With r2SCAN+rVV10, from the optical spectrum, we obtain for Ta3N2 (P63/mmc) a Drude plasma frequency of 3.68 eV.

Calculations on Sc7Ga2Te2 (Imm2) (wavelength: 633, thickness: 10) with PBEsol, from the optical spectrum yield a Drude plasma frequency of 1.70 eV.

Calculations on Bi$_{2}$Ni$_{2}$Pr (P4/nmm) with r2SCAN, from the optical spectrum yield a Drude plasma frequency of 3.81 eV.

With r2SCAN, from the optical spectrum, we obtain for Ti$_{2}$Mg$_{4}$O$_{3}$N$_{3}$ (P$\bar{3}$m1) a Drude plasma frequency of 2.70 eV.